| Crystal | Symmetry | Functional | Result |
|---|---|---|---|
| tetragonal PmGdV2O8 | No. 119 | r2SCAN | density of states effective mass for electrons 0.76 m_0; CB effective density of states at 300 K 1.7e+19 per cm³; energy offset of the next same-spin conduction band 0.68 eV; separation between Ec↑ and Ec↓ 0.06 eV; mh* 4.5 m_0; m*_DOS,h 6.9 m_0 |
| SrLaCoMnO6 | Cm | r2SCAN+U | density of states effective mass for electrons 10 m_0; CB effective density of states at 300 K 8.5e+20 per cm³; energy offset of the next same-spin conduction band 0.02 eV; mh* 0.96 m_0; m*_DOS,h 2.1 m_0; VB effective density of states at 300 K 7.9e+19 per cm³ |